{"formula": "trigonal Cs2SrMnBr6", "sg": "P-3m1", "xc": "MGGAC", "remark": "other calculations of this phase find no net moment", "magnetic moment [μB/formula unit]": 5.00}